DFT results

Within r2SCAN+rVV10, NbPtSe₄ (niobium platinum selenide) in Cm is found to have a ΔE_hull of 105 meV atom⁻¹, a cohesion energy of 4.57 eV/atom, an electronic density of states at the Fermi level N(E_F) of 0.63 per eV per atom, an unrenormalised electronic heat capacity coefficient of 8.94 mJ/(mol K²), a density of 7.47 g/cm^3 and a DFT+SOC formation energy of -0.615 eV/atom. ZnGe(PO4)2 in C2/m was studied in r2SCAN, where its entropy of lattice vibrations at 50 K equals 12 J/(mol K), its entropy of lattice vibrations at 100 K equals 42 J/(mol K), its entropy of lattice vibrations at 200 K equals 114 J/(mol K), its entropy of lattice vibrations at 298 K equals 181 J/(mol K), its entropy of lattice vibrations at 600 K equals 340 J/(mol K) and its entropy of lattice vibrations at 1000 K equals 478 J/(mol K). Within PBEsol+DMFT, a (001) film of Ir6NiGa5 (about 13 Å thick ({110} on the underlying cubic axes), with In for the outermost Ga) is found to have an electronic specific heat coefficient of 23.14 mJ/(mol K²). CrNi₁₂Al₃ intermetallic in P4/mmm was studied in r2SCAN, where its ΔE_hull equals 2 meV atom⁻¹, its cohesion energy equals 4.70 eV/atom, its electronic density of states at the Fermi level N(E_F) equals 0.67 per eV per atom, its unrenormalised electronic heat capacity coefficient equals 25.3 mJ/(mol K²) and its density equals 7.95 g/cm^3. Within r2SCAN, amorphous Ni₅₅Ir₁₈P₁₈Ta₉ alloy (remark: a learned potential made the glass) is found to have a density of states N(E_F) of 0.63 per eV per atom and an unrenormalized Sommerfeld coefficient γ of 1.8 ×10⁻⁴ k_B/K per atom. Within r2SCAN, Sc₂IrPt intermetallic in P4/mmm is found to have a ΔE_hull of 13 meV atom⁻¹, a cohesion energy of 6.42 eV/atom, an electronic density of states at the Fermi level N(E_F) of 0.41 per eV per atom, an unrenormalised electronic heat capacity coefficient of 3.88 mJ/(mol K²), a density of 11.56 g/cm^3 and a DFT+SOC formation energy of -1.185 eV/atom. Within PBEsol+DMFT, RuIrNi₂Al₄ intermetallic in Pmm2 is found to have an electronic specific heat coefficient of 9.312 mJ/(mol K²). SrCo₂Ga₂B (strontium cobalt gallium boride) in P4/mmm was studied in r2SCAN, where its ΔE_hull equals 116 meV atom⁻¹, its cohesion energy equals 4.13 eV/atom, its electronic density of states at the Fermi level N(E_F) equals 0.33 per eV per atom, its unrenormalised electronic heat capacity coefficient equals 4.62 mJ/(mol K²) and its density equals 6.49 g/cm^3. LaYMg₁₄ intermetallic in P6̄m2 was studied in r2SCAN, where its ΔE_hull equals 99 meV atom⁻¹, its cohesion energy equals 1.98 eV/atom, its electronic density of states at the Fermi level N(E_F) equals 0.63 per eV per atom, its unrenormalised electronic heat capacity coefficient equals 23.8 mJ/(mol K²) and its density equals 2.37 g/cm^3. Within r2SCAN, Ca2Mg12Pd7 in P-6 is found to have a ΔE_hull of 34 meV atom⁻¹, a cohesion energy of 3.06 eV/atom, an electronic density of states at the Fermi level N(E_F) of 0.34 per eV per atom, an unrenormalised electronic heat capacity coefficient of 17.0 mJ/(mol K²) and a density of 4.46 g/cm^3. Within r2SCAN+rVV10, LiTlSbBr6 in P312 is found to have a ΔE_hull of 57 meV atom⁻¹, a cohesion energy of 2.61 eV/atom, an electronic density of states at the Fermi level N(E_F) of 0.61 per eV per atom, an unrenormalised electronic heat capacity coefficient of 12.87 mJ/(mol K²), a density of 4.67 g/cm^3 and a DFT+SOC formation energy of -0.845 eV/atom. Zr3RuB7 in Cmcm was studied in r2SCAN, where its ΔE_hull equals 72 meV atom⁻¹, its cohesion energy equals 6.93 eV/atom, its electronic density of states at the Fermi level N(E_F) equals 0.31 per eV per atom, its unrenormalised electronic heat capacity coefficient equals 8.0 mJ/(mol K²) and its density equals 6.57 g/cm^3. Sr₃PBr₃ in I4₁32 was studied in r2SCAN+rVV10, where its heat capacity C_v at 50 K equals 81.9 J/(mol K), its heat capacity C_v at 100 K equals 135.1 J/(mol K), its heat capacity C_v at 200 K equals 162.4 J/(mol K), its heat capacity C_v at 298 K equals 168.7 J/(mol K), its heat capacity C_v at 600 K equals 172.9 J/(mol K) and its heat capacity C_v at 1000 K equals 174.3 J/(mol K). Within PBEsol+DMFT, Nb2WMo in P4mm is found to have an electronic specific heat coefficient of 5.788 mJ/(mol K²). Within r2SCAN, Ta₄GaC₂S in P6̄m2 is found to have a ΔE_hull of 77 meV atom⁻¹, a cohesion energy of 7.29 eV/atom, an electronic density of states at the Fermi level N(E_F) of 0.30 per eV per atom, an unrenormalised electronic heat capacity coefficient of 5.60 mJ/(mol K²), a density of 12.7 g/cm^3 and a DFT+SOC formation energy of -0.678 eV/atom. Hg2SnSiAs4 in I-4 was studied in r2SCAN+rVV10, where its entropy of lattice vibrations at 50 K equals 67.2 J/(mol K), its entropy of lattice vibrations at 100 K equals 139.2 J/(mol K), its entropy of lattice vibrations at 200 K equals 247.2 J/(mol K), its entropy of lattice vibrations at 298 K equals 319.2 J/(mol K), its entropy of lattice vibrations at 600 K equals 453.6 J/(mol K) and its entropy of lattice vibrations at 1000 K equals 554.4 J/(mol K). La₂Co₃NiB₄ (lanthanum cobalt nickel boride) in C222 (double counting: fixed, bands: r2scan, kelvin: 600) was studied in r2SCAN+DMFT at 600 K with a fixed double counting, where its magnetic-ion share of the DMFT DOS at the gap edge where that share is smaller (0 if gapless or if a wide band sets the gap) equals 0.00 % and its electronic heat capacity coefficient by DMFT equals 9 mJ/(mol K²). TiAuAl2 in P4/mmm was studied in r2SCAN, where its ΔE_hull equals 0.0 meV atom⁻¹, its cohesion energy equals 4.36 eV/atom, its electronic density of states at the Fermi level N(E_F) equals 0.44 per eV per atom, its unrenormalised electronic heat capacity coefficient equals 4.12 mJ/(mol K²), its density equals 7.89 g/cm^3 and its DFT+SOC formation energy equals -0.561 eV/atom. TiCu₈Zn₂ intermetallic in C2/m was studied in r2SCAN, where its ΔE_hull equals 35 meV atom⁻¹, its cohesion energy equals 3.59 eV/atom, its electronic density of states at the Fermi level N(E_F) equals 0.38 per eV per atom, its unrenormalised electronic heat capacity coefficient equals 9.9 mJ/(mol K²) and its density equals 8.48 g/cm^3. La₆Mg₅Bi intermetallic in Cmmm was studied in r2SCAN, where its ΔE_hull equals 51 meV atom⁻¹, its cohesion energy equals 3.15 eV/atom, its electronic density of states at the Fermi level N(E_F) equals 0.77 per eV per atom, its unrenormalised electronic heat capacity coefficient equals 21.8 mJ/(mol K²), its density equals 5.09 g/cm^3 and its DFT+SOC formation energy equals -0.275 eV/atom. Ir₂HfSi (iridium hafnium silicide) in Cmcm was studied in r2SCAN, where its ΔE_hull equals 23 meV atom⁻¹, its cohesion energy equals 7.32 eV/atom, its electronic density of states at the Fermi level N(E_F) equals 0.57 per eV per atom, its unrenormalised electronic heat capacity coefficient equals 5.40 mJ/(mol K²), its density equals 16.03 g/cm^3 and its DFT+SOC formation energy equals -0.989 eV/atom. Within r2SCAN+rVV10, Bi₂AsS₂ in C2/m is found to have a heat capacity C_v at 50 K of 49.5 J/(mol K), a heat capacity C_v at 100 K of 85.5 J/(mol K), a heat capacity C_v at 200 K of 111.5 J/(mol K), a heat capacity C_v at 298 K of 118.5 J/(mol K), a heat capacity C_v at 600 K of 123.0 J/(mol K) and a heat capacity C_v at 1000 K of 124.0 J/(mol K). Within PBEsol+DMFT, a (112̄0) slab of Ni₃CuAl₃ intermetallic in R3m (4.0 Å thin film) is found to have an electronic specific heat coefficient of 47.404 mJ/(mol K²). Within r2SCAN, YHfRh₂ intermetallic in P4/mmm is found to have a ΔE_hull of 4 meV atom⁻¹, a cohesion energy of 6.25 eV/atom, an electronic density of states at the Fermi level N(E_F) of 0.65 per eV per atom, an unrenormalised electronic heat capacity coefficient of 6.16 mJ/(mol K²), a density of 10.54 g/cm^3 and a DFT+SOC formation energy of -0.908 eV/atom. V₂CoIr₉ intermetallic in P4/mmm was studied in r2SCAN, where its ΔE_hull equals 23 meV atom⁻¹, its cohesion energy equals 6.86 eV/atom, its electronic density of states at the Fermi level N(E_F) equals 0.62 per eV per atom, its unrenormalised electronic heat capacity coefficient equals 17.4 mJ/(mol K²), its density equals 19.03 g/cm^3 and its DFT+SOC formation energy equals -0.344 eV/atom. Within r2SCAN+rVV10, Cu₂InSnSe₄ (copper indium tin selenide) in I4̄2m is found to have a ΔE_hull of 85 meV atom⁻¹, a cohesion energy of 3.52 eV/atom, an electronic density of states at the Fermi level N(E_F) of 0.39 per eV per atom, an unrenormalised electronic heat capacity coefficient of 7.28 mJ/(mol K²), a density of 5.59 g/cm^3 and a DFT+SOC formation energy of -0.371 eV/atom. Within r2SCAN, CaAg2Zn10 in Fmmm is found to have a ΔE_hull of 72 meV atom⁻¹, a cohesion energy of 1.85 eV/atom, an electronic density of states at the Fermi level N(E_F) of 0.35 per eV per atom, an unrenormalised electronic heat capacity coefficient of 10.8 mJ/(mol K²) and a density of 7.17 g/cm^3. Within PBEsol+DMFT, RhCuAl₂ intermetallic in P4/mmm is found to have an electronic specific heat coefficient of 2.856 mJ/(mol K²). CsHoS₂ (cesium holmium sulfide) in R3̄m was studied in r2SCAN+rVV10, where its heat capacity C_v at 50 K equals 36.8 J/(mol K), its heat capacity C_v at 100 K equals 66.4 J/(mol K), its heat capacity C_v at 200 K equals 88.4 J/(mol K), its heat capacity C_v at 298 K equals 94.4 J/(mol K), its heat capacity C_v at 600 K equals 98.4 J/(mol K) and its heat capacity C_v at 1000 K equals 99.2 J/(mol K). Within r2SCAN, V₄CrIr₅ intermetallic in P4/mmm is found to have a ΔE_hull of 43 meV atom⁻¹, a cohesion energy of 6.27 eV/atom, an electronic density of states at the Fermi level N(E_F) of 0.97 per eV per atom, an unrenormalised electronic heat capacity coefficient of 23.0 mJ/(mol K²), a density of 14.79 g/cm^3 and a DFT+SOC formation energy of -0.493 eV/atom. Within r2SCAN, Y₂Mo₄O₁₅ (yttrium molybdenum oxide) in P2₁/c is found to have a heat capacity C_v at 50 K of 84 J/(mol K), a heat capacity C_v at 100 K of 193 J/(mol K), a heat capacity C_v at 200 K of 323 J/(mol K), a heat capacity C_v at 298 K of 388 J/(mol K), a heat capacity C_v at 600 K of 475 J/(mol K) and a heat capacity C_v at 1000 K of 504 J/(mol K). Within PBEsol+DMFT, Ti₈Cd intermetallic in I4/mmm is found to have an electronic specific heat coefficient of 30.978 mJ/(mol K²).